formula	space group	method	ρ [g/cm^3]
triclinic TlMnO(OH)3	No. 1	r2SCAN+U+rVV10	5.58